DFT results

| Crystal | Space group | Theory | Result |
|---|---|---|---|
| RuAl3 | P42/mnm | r2SCAN | volume of the conventional unit cell 275.9 Å³; number of formula units Z 4; volume per atom 17.24 Å³ |
| monoclinic MgZn2O3 | #8 | rigid-ion Morse (force field) | cell volume 282.5 Å³; number of atoms in the cell 24 |